r2SCAN+rVV10 run on tetragonal SrBr2 (P4/n) finished: electron effective mass m* = 0.55 m0
DFT-r2SCAN run on Cr2Pd (P4/nmm), at 2 GPa finished: lattice constant a = 2.823 angstrom, unit cell dimension c = 9.438 angstrom, density = 9.289 g/cm³, average nearest-neighbor distance ⟨dNN⟩ = 2.452 angstrom, avg. NN distance at the Cr site (8 neighbors) = 2.463 angstrom
r2SCAN+rVV10 run on trigonal Ni2TeS2 (P-3) finished: total magnetic moment per atom = 0.04 μB/atom
r2SCAN+SOC run on trigonal CaAl12Si4O27 (P-3), n-type carriers finished: peak thermoelectric power factor per relaxation time at 300 K = 2.8 ×10¹⁰ W/(m K² s), peak thermoelectric power factor per relaxation time at 600 K = 7.0 ×10¹⁰ W/(m K² s), peak thermoelectric power factor per relaxation time at 900 K = 10 ×10¹⁰ W/(m K² s)
DFT-r2SCAN run on tetragonal ScZr3Sb2 (I4mm), temp. 600 K finished: median mean free path of heat-carrying phonons = 13 nm, median group velocity vg of the heat carriers = 2.5 km s⁻¹, median relaxation time of heat-carrying phonons = 4.8 ps
DFT-r2SCAN run on tetragonal Hf10CrSb5 (I422) finished: calculated band gap in the presence of spin-orbit coupling = 0.00 eV
r2SCAN+U run on monoclinic Ni5O8 (C2/m) finished: shear modulus μ = 78.0 GPa, Young's modulus = 203 GPa, lateral contraction ratio ν = 0.30, density = 5.69 g/cm³, incompressibility K = 158 GPa, elastic anisotropy index Aᵁ = 1.3
DFT-r2SCAN run on YSc2PtGa3Ge2 (Amm2) finished: stiffness matrix element C44 = 24.5 GPa, stiffness matrix element C55 = 80.9 GPa, stiffness matrix element C66 = 63.3 GPa